Simulation summary

Formula	Space group	Theory	Result
NiMg31O32	Pm-3m, no. 221	r2SCAN+U	rms atomic displacement of magnesium per Cartesian direction at 298 K 0.062 Å; rms atomic displacement of nickel per Cartesian direction at 298 K 0.058 Å; rms atomic displacement of oxygen per Cartesian direction at 298 K 0.062 Å
InScSe2	R-3m, no. 166	r2SCAN+rVV10	rms atomic displacement of scandium per Cartesian direction at 298 K 0.098 Å; rms atomic displacement of indium per Cartesian direction at 298 K 0.202 Å; rms atomic displacement of selenium per Cartesian direction at 298 K 0.099 Å